## CsPd(SO₄)₂ (C2/m)
r2SCAN results
enthalpy of formation: -1.4 eV per atom

## ordered ZnTe₀.₂₅Se₀.₇₅ (Pmn2₁)
r2SCAN+rVV10 results
enthalpy of formation: -0.7 eV per atom

## In3GaP3Sb (Pmm2)
HSE06 results
remark: doubtful: it includes the strain energy of another functional's geometry
enthalpy of formation: -0.3 eV per atom

## LaZr3N4 (Cmmm)
PBEsol results
enthalpy of formation: -1.7 eV per atom

## Na₂H₆PtO₆ (P3̄)
r2SCAN+D3(BJ) results
enthalpy of formation: -1.2 eV per atom

## hafnium rhodium carbide (Hf₂Rh₆C) (Fm3̄m)
OFR2 results
remark: doubtful: it includes the strain energy of another functional's geometry
enthalpy of formation: -0.7 eV per atom

## TaRuAl (P-62m)
LDA results
remark: doubtful: it includes the strain energy of another functional's geometry
enthalpy of formation: -0.4 eV per atom

## In₃GaAs₂NSb (Cm)
SevenNet-0 (machine-learned potential) results
enthalpy of formation: 0.0 eV per atom

## Sr₂SbBr (R3̄m)
PBEsol+D3 results
enthalpy of formation: -1.7 eV per atom

## barium neodymium copper oxide (Ba₂NdCu₃O₆) (P4/mmm)
r2SCAN results
enthalpy of formation: -2.1 eV per atom

## copper cadmium oxide (Cu₂CdO₄) (I4₁/a)
r2SCAN results
enthalpy of formation: -0.9 eV per atom

## Y₅ScAsS₅ (P1)
PET-MAD-S 1.6 (machine-learned potential) results
enthalpy of formation: -2.2 eV per atom

## CaRu2S2O4 (C2)
MACE-MPA-0 (machine-learned potential) results
remark: doubtful: it relaxed to a cell whose proportions differ from the given one's by over 8%
enthalpy of formation: -1.2 eV per atom

## ZrSi₂S₆ (P2/m)
r2SCAN+rVV10 results
enthalpy of formation: -1.1 eV per atom

## MnIn₄ intermetallic (Im3̄m)
HSE06 results
enthalpy of formation: 0.1 eV per atom

## magnesium cadmium tin sulfide (MgCdSnS₃) (P3m1)
HSE06 results
enthalpy of formation: -0.8 eV per atom

## lithium metathioborate (I4̄2d)
vdW-DF2 results
enthalpy of formation: -1.0 eV per atom

## manganese platinum sulfide (Mn₃PtS₈) (R3̄m), sheet, thickness 1 layer
r2SCAN results
remark: doubtful: it includes the strain energy of another functional's geometry
enthalpy of formation: -0.7 eV per atom

## CaZrSb2 (R3m)
r2SCAN+rVV10 results
enthalpy of formation: -0.9 eV per atom

## chervetite (lead pyrovanadate)
r2SCAN+U+rVV10 results
enthalpy of formation: -2.1 eV per atom
measured: formation enthalpy = -509.9 kcal/mol (powder, 298.15 K, from the elements, solution calorimetry)

## scandium vanadium oxide (ScVO₃) (R3̄)
r2SCAN results
enthalpy of formation: -3.2 eV per atom

## K2Fe(PO4)2 (P-3)
r2SCAN+U results
enthalpy of formation: -2.2 eV per atom

## Zn3AsPO8 (P1)
SCAN+rVV10 results
remark: doubtful: it includes the strain energy of another functional's geometry
enthalpy of formation: -1.9 eV per atom

## HgGa₄Sb₄Te (R3m)
HSEsol results
enthalpy of formation: -0.2 eV per atom

## Y₄PtAg₃ intermetallic (P4/mmm)
r2SCAN results
enthalpy of formation: -0.6 eV per atom

## Ti₂RhGa₂ intermetallic (P4/mbm)
r2SCAN results
enthalpy of formation: -0.6 eV per atom

## magnesium chromium chloride (MgCrCl₆) (R3̄)
LDA results
remark: doubtful: it includes the strain energy of another functional's geometry
enthalpy of formation: -1.4 eV per atom

## Y2AuS (Cmcm)
r2SCAN results
enthalpy of formation: -1.6 eV per atom

## HfMoSi₂C₄ (P3m1)
SevenNet-0 (machine-learned potential) results
enthalpy of formation: -0.1 eV per atom

## Ge2S4F (Cmcm)
r2SCAN+rVV10 results
enthalpy of formation: -0.6 eV per atom

## YbPtAuIn intermetallic (F4̄3m)
PBEsol results
enthalpy of formation: -0.7 eV per atom

## lanthanum cobalt ruthenium boride (LaCoRuB₂) (I4̄m2)
r2SCAN results
enthalpy of formation: -0.5 eV per atom